Simulation summary

Crystal  Space group  Functional  Result
NaRaTaSe4  P21/m  r2SCAN+rVV10  mean Bader atomic volume of sodium 10.5 Å³; mean Bader atomic volume of radium 32.1 Å³; mean Bader atomic volume of tantalum 15.8 Å³; mean Bader atomic volume of selenium 39.6 Å³
Cu(H2PO2)2  P21/c  r2SCAN+rVV10  mean Bader atomic volume of copper 9.7 Å³; mean Bader atomic volume of hydrogen 9.0 Å³; mean Bader atomic volume of phosphorus 4.7 Å³; mean Bader atomic volume of oxygen 14.4 Å³
La5O17Ti5  Pnnm, orthorhombic  r2SCAN+U  mean Bader atomic volume of lanthanum 17.9 Å³; mean Bader atomic volume of titanium 6.9 Å³; mean Bader atomic volume of oxygen 12.8 Å³
CoPuS3Tl  P21/m, monoclinic  r2SCAN  mean Bader atomic volume of thallium 30.7 Å³; mean Bader atomic volume of cobalt 12.5 Å³; mean Bader atomic volume of plutonium 19.6 Å³; mean Bader atomic volume of sulfur 28.2 Å³
LaRh5P3  Cmcm  r2SCAN  mean Bader atomic volume of lanthanum 21.1 Å³; mean Bader atomic volume of rhodium 15.8 Å³; mean Bader atomic volume of phosphorus 14.2 Å³
Br6KSmSr  P-31c, trigonal  r2SCAN+rVV10  mean Bader atomic volume of potassium 22.4 Å³; mean Bader atomic volume of strontium 19.6 Å³; mean Bader atomic volume of samarium 18.1 Å³; mean Bader atomic volume of bromine 44.8 Å³
CaPdZn3  Cmcm  r2SCAN  mean Bader atomic volume of calcium 14.4 Å³; mean Bader atomic volume of palladium 24.4 Å³; mean Bader atomic volume of zinc 18.2 Å³
K3Ag2F7  Ccce  r2SCAN  mean Bader atomic volume of potassium 20.3 Å³; mean Bader atomic volume of silver 14.0 Å³; mean Bader atomic volume of fluorine 15.8 Å³
Au8Ga2Ge  C2/m, monoclinic  r2SCAN  mean Bader atomic volume of gold 19.8 Å³; mean Bader atomic volume of gallium 13.0 Å³; mean Bader atomic volume of germanium 14.5 Å³
CuPdPtSn  I-4m2, tetragonal  r2SCAN  mean Bader atomic volume of palladium 16.0 Å³; mean Bader atomic volume of platinum 19.1 Å³; mean Bader atomic volume of copper 11.5 Å³; mean Bader atomic volume of tin 15.0 Å³
Ni3Au2Al2  R-3m  r2SCAN  mean Bader atomic volume of nickel 14.4 Å³; mean Bader atomic volume of gold 20.5 Å³; mean Bader atomic volume of aluminum 6.2 Å³
Ca2O8Rh3  C2/m, monoclinic  r2SCAN  mean Bader atomic volume of calcium 12.5 Å³; mean Bader atomic volume of rhodium 11.3 Å³; mean Bader atomic volume of oxygen 13.2 Å³
LaNbSn3  P63/mmc  r2SCAN  mean Bader atomic volume of lanthanum 24.4 Å³; mean Bader atomic volume of niobium 18.0 Å³; mean Bader atomic volume of tin 29.2 Å³
CN3Ti4  P2/c, monoclinic  r2SCAN  mean Bader atomic volume of titanium 7.7 Å³; mean Bader atomic volume of carbon 12.0 Å³; mean Bader atomic volume of nitrogen 11.5 Å³
NbSe2Ta3  P4mm, tetragonal  r2SCAN+rVV10  mean Bader atomic volume of tantalum 16.7 Å³; mean Bader atomic volume of niobium 15.7 Å³; mean Bader atomic volume of selenium 23.6 Å³
In4Ni3  C2/m, monoclinic  r2SCAN  mean Bader atomic volume of nickel 14.5 Å³; mean Bader atomic volume of indium 20.4 Å³
ClCuO2Pb  Cmcm, orthorhombic  r2SCAN+U  mean Bader atomic volume of lead 21.7 Å³; mean Bader atomic volume of copper 11.1 Å³; mean Bader atomic volume of oxygen 13.2 Å³; mean Bader atomic volume of chlorine 29.9 Å³
Ga2LaNi2Y  P-3m1, trigonal  r2SCAN  mean Bader atomic volume of lanthanum 23.1 Å³; mean Bader atomic volume of yttrium 15.0 Å³; mean Bader atomic volume of nickel 19.7 Å³; mean Bader atomic volume of gallium 20.8 Å³
CsO6PaW  Imma, orthorhombic  r2SCAN  mean Bader atomic volume of cesium 39.9 Å³; mean Bader atomic volume of protactinium 15.8 Å³; mean Bader atomic volume of tungsten 8.6 Å³; mean Bader atomic volume of oxygen 16.0 Å³
Ba6Ca2O18Ru3Ta  P3m1, trigonal  r2SCAN  mean Bader atomic volume of barium 23.5 Å³; mean Bader atomic volume of calcium 10.6 Å³; mean Bader atomic volume of ruthenium 9.6 Å³; mean Bader atomic volume of tantalum 8.9 Å³; mean Bader atomic volume of oxygen 13.8 Å³
wurtzite copper(I) hydride  -  r2SCAN  mean Bader atomic volume of copper 11.7 Å³; mean Bader atomic volume of hydrogen 4.1 Å³
BiGe2Y2  P4/mbm, tetragonal  r2SCAN  mean Bader atomic volume of yttrium 17.1 Å³; mean Bader atomic volume of germanium 26.8 Å³; mean Bader atomic volume of bismuth 33.7 Å³
RhPd3Ge4  Pm  r2SCAN  mean Bader atomic volume of rhodium 16.8 Å³; mean Bader atomic volume of palladium 16.9 Å³; mean Bader atomic volume of germanium 14.8 Å³
CoSc4Zr  C2/m, monoclinic  r2SCAN  mean Bader atomic volume of scandium 15.3 Å³; mean Bader atomic volume of zirconium 38.4 Å³; mean Bader atomic volume of cobalt 29.1 Å³
Mn3Sc2Si  P63/mmc, hexagonal  r2SCAN  mean Bader atomic volume of scandium 11.7 Å³; mean Bader atomic volume of manganese 17.2 Å³; mean Bader atomic volume of silicon 21.5 Å³
Tl3NbS4  P-1  r2SCAN+rVV10  mean Bader atomic volume of thallium 30.1 Å³; mean Bader atomic volume of niobium 14.0 Å³; mean Bader atomic volume of sulfur 29.8 Å³
Ba2CrO6Ta  Fm-3m, cubic  r2SCAN+U  mean Bader atomic volume of barium 20.5 Å³; mean Bader atomic volume of chromium 7.8 Å³; mean Bader atomic volume of tantalum 8.9 Å³; mean Bader atomic volume of oxygen 12.2 Å³
AuO8RuS2  P-1, triclinic  r2SCAN  mean Bader atomic volume of gold 31.7 Å³; mean Bader atomic volume of ruthenium 12.0 Å³; mean Bader atomic volume of sulfur 3.6 Å³; mean Bader atomic volume of oxygen 14.3 Å³
K3Se6UV2  C2/m, monoclinic  r2SCAN+rVV10  mean Bader atomic volume of potassium 20.8 Å³; mean Bader atomic volume of uranium 20.4 Å³; mean Bader atomic volume of vanadium 12.0 Å³; mean Bader atomic volume of selenium 32.8 Å³
La2P4Zn  P-4m2, tetragonal  r2SCAN  mean Bader atomic volume of lanthanum 20.7 Å³; mean Bader atomic volume of zinc 13.9 Å³; mean Bader atomic volume of phosphorus 24.3 Å³
CuPd4Zn8  Pmm2, orthorhombic  r2SCAN  mean Bader atomic volume of palladium 17.4 Å³; mean Bader atomic volume of copper 12.7 Å³; mean Bader atomic volume of zinc 12.9 Å³
Se6Ti3V  R-3, rhombohedral  r2SCAN  mean Bader atomic volume of titanium 10.0 Å³; mean Bader atomic volume of vanadium 11.3 Å³; mean Bader atomic volume of selenium 27.5 Å³